Computed values

r2SCAN predicts that indium gallium oxide (InGaO₃) (#161) has a hole effective mass (harmonic mean over directions) of 1.529 m_0.
rSCAN gives hexagonal Na3Sb (P63/mmc) (-2% biaxial strain in the (0001) plane) a hole effective mass (harmonic mean over directions) of 0.327 m_0, a strain energy of 4.587 meV/atom and an average of the two in-plane principal stresses (tension taken as positive) of -1.297 GPa.